Sc3GaO6 (space group R-3), electrons by r2SCAN with spin–orbit coupling => thermoelectric power (TEP) at 600 K with doping of 1e+18 per cubic centimetre -795 μV/K, thermoelectric power (TEP) at 600 K with doping of 1e+19 per cubic centimetre -596 μV/K, thermoelectric power (TEP) at 600 K with doping of 1e+20 per cubic centimetre -398 μV/K, thermoelectric power (TEP) at 600 K with doping of 1e+21 per cubic centimetre -202 μV/K
orthorhombic TaPtS5 (tantalum platinum sulfide) (space group Cmcm), electrons in the conduction band by HSE06 with spin–orbit coupling => thermoelectric power (TEP) at 600 K with doping of 1e+18 per cubic centimetre 3 μV/K, thermoelectric power (TEP) at 600 K with doping of 1e+19 per cubic centimetre 3 μV/K, thermoelectric power (TEP) at 600 K with doping of 1e+20 per cubic centimetre 2 μV/K, thermoelectric power (TEP) at 600 K with doping of 1e+21 per cubic centimetre -5 μV/K
monoclinic LaPdScSe3 (lanthanum palladium scandium selenide) (space group P21/m), electrons in the conduction band by r2SCAN with spin–orbit coupling (remark: The undoped crystal's own electrons and holes change the coefficient by 10 μV/K or more up to 10²⁰ per cm³ at 300 K, up to 10²⁰ at 600 K and up to 10²⁰ at 900 K, and the second set's often at heavier doping and lower temperature too. Those values hang on the overlap, and on giving electrons and holes the same relaxation time. r2SCAN can close a real gap. HSE06 gives these bands a gap of 0.21 eV) => thermoelectric power (TEP) at 600 K with doping of 1e+18 per cubic centimetre -33 μV/K, thermoelectric power (TEP) at 600 K with doping of 1e+19 per cubic centimetre -41 μV/K, thermoelectric power (TEP) at 600 K with doping of 1e+20 per cubic centimetre -84 μV/K, thermoelectric power (TEP) at 600 K with doping of 1e+21 per cubic centimetre -45 μV/K
orthorhombic lithium tetrahydridoborate, electrons in the conduction band by r2SCAN with spin–orbit coupling => thermoelectric power (TEP) at 600 K with doping of 1e+18 per cubic centimetre -784 μV/K, thermoelectric power (TEP) at 600 K with doping of 1e+19 per cubic centimetre -586 μV/K, thermoelectric power (TEP) at 600 K with doping of 1e+20 per cubic centimetre -389 μV/K, thermoelectric power (TEP) at 600 K with doping of 1e+21 per cubic centimetre -202 μV/K
orthorhombic SrYGa3O7 (strontium yttrium gallium oxide) (space group Cmm2), holes in the valence band by HSE06 with spin–orbit coupling => thermoelectric power (TEP) at 600 K with doping of 1e+18 per cubic centimetre 784 μV/K, thermoelectric power (TEP) at 600 K with doping of 1e+19 per cubic centimetre 585 μV/K, thermoelectric power (TEP) at 600 K with doping of 1e+20 per cubic centimetre 387 μV/K, thermoelectric power (TEP) at 600 K with doping of 1e+21 per cubic centimetre 191 μV/K
beta-HfB2O5, holes in the valence band by HSE06 with spin–orbit coupling => thermoelectric power (TEP) at 600 K with doping of 1e+18 per cubic centimetre 814 μV/K, thermoelectric power (TEP) at 600 K with doping of 1e+19 per cubic centimetre 616 μV/K, thermoelectric power (TEP) at 600 K with doping of 1e+20 per cubic centimetre 418 μV/K, thermoelectric power (TEP) at 600 K with doping of 1e+21 per cubic centimetre 223 μV/K
Sr3InRhO6 (space group R-3c), electrons by r2SCAN with spin–orbit coupling => thermoelectric power (TEP) at 600 K with doping of 1e+18 per cubic centimetre -480 μV/K, thermoelectric power (TEP) at 600 K with doping of 1e+19 per cubic centimetre -285 μV/K, thermoelectric power (TEP) at 600 K with doping of 1e+20 per cubic centimetre -114 μV/K, thermoelectric power (TEP) at 600 K with doping of 1e+21 per cubic centimetre -21 μV/K
trigonal Mo3WSe4S4 (space group P3m1), electrons in the conduction band by HSE06 with spin–orbit coupling => thermoelectric power (TEP) at 600 K with doping of 1e+18 per cubic centimetre -520 μV/K, thermoelectric power (TEP) at 600 K with doping of 1e+19 per cubic centimetre -323 μV/K, thermoelectric power (TEP) at 600 K with doping of 1e+20 per cubic centimetre -132 μV/K, thermoelectric power (TEP) at 600 K with doping of 1e+21 per cubic centimetre -56 μV/K